Simulation summary

Formula; Space group; Case; Method; Result
La2O(CN2)2; C2/m, monoclinic; -; r²SCAN; "mass per unit volume 4.35 g/cm3; cohesive energy 6.41 eV per atom"
K2Zn2O3; P2_1/c, monoclinic; -; r2SCAN+rVV10; "mass per unit volume 4.18 g/cm3; ΔE vs. competing phases -1 meV per atom; cohesive energy 3.55 eV per atom"
NaNbS2; P6_3/mmc, hexagonal; -; r²SCAN; static εr 12.2
Sn2S3Se; Pmc21; sheet, 2 layers; revPBE+D3(BJ); cleaving energy 0.57 J m⁻²
KTl3SnS3; Cc, monoclinic; -; r²SCAN; cell volume per atom 29.2 Å³/atom
rhombohedral AgBiSe2; R-3m; -; LDA; softest optical mode frequency at q = 0 (negative if unstable) 74.05 cm-1
ZrTaC2; P-6m2, hexagonal; -; PET-OMat-S (machine-learned potential); cell volume per atom 12.0 Å³/atom
CsLiWO4; P2/c, monoclinic; -; HSE06; computed bandgap 5.17 eV